Computed values

Calculations on Cs5AuTe2 (P4/nmm) with DFT-PBE yield a magnetic moment of 0.00 μB/formula unit.

With DFT-r2SCAN, we obtain for Ti$_2$TaS$_6$ (P$\bar{3}$1m, #162) a total spin moment of 0.00 μB per formula unit.